DFT results

1. Hf4RhAu [P4/mmm]: PET-MAD-S 1.6 (machine-learned potential) volume of the conventional unit cell (Z = 1) 117.1 Å³
2. GaSn8N4 [I4/m, No. 87]: MACE-MPA-0 (machine-learned potential) unit cell volume 555.8 Å³, number of atoms in the cell 26, volume per atom 21.38 Å³
3. TiCd2 [P-3m1]: DFT-PBEsol volume of the conventional unit cell (Z = 1) 56.67 Å³, volume per atom 18.89 Å³
4. Al2Mn2WCrMo2 [P-4m2, No. 115]: DFT (LDA) (remark: doubtful) cell volume V (Z = 1) 104.3 Å³, volume per atom 13.03 Å³
5. Th3Ni3Sb4 [I-43d]: DFT-r2SCAN cell volume V 890.8 Å³, number of formula units Z 4, volume per atom 22.27 Å³
6. GaZr4Hf [P4/mmm, No. 123]: PET-MAD-S 1.6 (machine-learned potential) unit cell volume (6 atoms) 130.4 Å³
7. AuRhNb [I4mm, No. 107]: DFT-PBEsol unit cell volume (Z = 2) 96.30 Å³, volume per atom 16.05 Å³
8. GaB4N3P2 [Cm, No. 8]: DFT-r2SCAN unit cell volume 187.4 Å³, number of formula units Z 2